Computed values

formula	symmetry	system	theory	result
monoclinic manganese aluminum germanide	Cm, No. 8	-	r2SCAN	orbital-resolved DOS at E_F for Mn 3d (eV⁻¹ per Mn atom) 0.46; orbital-resolved DOS at E_F for Al 3p (eV⁻¹ per Al atom) 0.13; orbital-resolved DOS at E_F for Ge 4s (eV⁻¹ per Ge atom) 0.041; orbital-resolved DOS at E_F for Ge 4p (eV⁻¹ per Ge atom) 0.15
BaPdBi2	Cmcm	-	r2SCAN+rVV10	rigidity modulus 20.4 GPa; tensile modulus 54.4 GPa; Poisson coefficient 0.34; ρ 9.00 g/cm³; B 54.7 GPa; universal anisotropy 0.09
cubic cesium lead trifluoride	Pm-3m, No. 221	free holes	HSE06 + SOC	thermoelectric power (TEP) at room temperature with doping of 1e+18 per cubic centimetre 353 uV/K; thermoelectric power (TEP) at room temperature with doping of 1e+19 per cubic centimetre 168 uV/K; thermoelectric power (TEP) at room temperature with doping of 1e+20 per cubic centimetre 49 uV/K
orthorhombic Li2PtH2	Immm, No. 71	-	r2SCAN	theoretical bandgap 0.0 eV
hexagonal CaRh6As4	P-6m2, No. 187	-	r2SCAN	interband contribution to ε_2 at 0.5 eV 41; interband contribution to ε_2 at 0.75 eV 34; interband contribution to ε_2 at 1 eV 21; interband contribution to ε_2 at 1.25 eV 23; interband contribution to ε_2 at 1.5 eV 20; interband contribution to ε_2 at 2 eV 20
monoclinic LiRhI4	C2/m, No. 12	-	r2SCAN+rVV10	m_dh* 1.2 mₑ; effective valence band density of states (300 K) 3.3e+19 cm^-3; energy spacing of the two uppermost valence bands 0.47 eV
trigonal In5AlP4Sb2	P3m1, No. 156	uniaxially strained by +1.5% along [1-100], zero transverse strain	GAM	lowest optical phonon frequency at Γ (imaginary shown as negative) 26.46 1/cm
triclinic Pb3Fe2F12	P-1, No. 2	-	r2SCAN+U	m_h* (8° from b) 4.8 mₑ; hole band mass in a direction inclined at 11° to [100] 10 mₑ; hole effective mass at 8° from the c* axis 14 mₑ